First-principles data

CsCl-type ZnLa (Pm-3m, No. 221) by PET-OMat-S (machine-learned potential) -> conventional cell volume (2 atoms) 53.12 Å³
Cu4NiSi2S7 (P1) by r²SCAN -> conventional cell volume (Z = 1) 243.3 Å³
Co<sub>2</sub>K<sub>5</sub>S<sub>4</sub>Br (I4mm, No. 107) by PBEsol -> conventional cell volume (24 atoms) 620.7 Å³
murdochite-type MnMg<sub>6</sub>O<sub>8</sub> by HSE06 -> conventional cell volume (60 atoms) 583.8 Å³
Fe<sub>2</sub>PbO<sub>4</sub> (I-4, No. 82) by r2SCAN+U -> conventional cell volume (14 atoms) 230.4 Å³
chalcopyrite SnBeAs<sub>2</sub> by r2SCAN+rVV10 -> conventional cell volume 353.3 Å³, number of formula units Z 4, volume per atom 22.08 Å³
HfCs<sub>2</sub>O<sub>3</sub> (Cmcm, No. 63) by r²SCAN -> conventional cell volume (Z = 4) 516.7 Å³
CrNa<sub>2</sub>O<sub>4</sub> (Cmcm, No. 63) by r2SCAN+U -> conventional cell volume 378.6 Å³, number of formula units Z 4
GaPt<sub>4</sub>Sb (P4/mmm, No. 123) by r²SCAN -> conventional cell volume 107.4 Å³, number of atoms in the cell 6
InKSiGeO<sub>6</sub> (C2, No. 5) by MACE-MPA-0 (machine-learned potential) -> conventional cell volume (Z = 4) 536.8 Å³
ScZr2Zn5 (I4/mmm) by r²SCAN -> conventional cell volume (Z = 2) 272.3 Å³
Fe<sub>9</sub>WVTi (R3m, No. 160) by PBEsol -> conventional cell volume (hexagonal axes) 399.9 Å³, number of atoms in the cell 36